Computed values

Calculations on Hf2Ni2InSb (I-42d) with DFT (r2SCAN) yield a maximum polar-mode LO frequency ω_LO of 251 1/cm.
Calculations on Sc2(CN2)3 (R-3c) with DFT (r2SCAN) yield a maximum polar-mode LO frequency ω_LO of 2270 1/cm.
Calculations on CsSr(N3)3 (C2/c) with DFT (r2SCAN) yield a maximum polar-mode LO frequency ω_LO of 2239 1/cm.